DFT results

Mn₂CoAl (F4̄3m) by CHGNet 0.3.0 (machine-learned potential) (remark: without LO-TO splitting) -> ω_max(Γ) 311 1/cm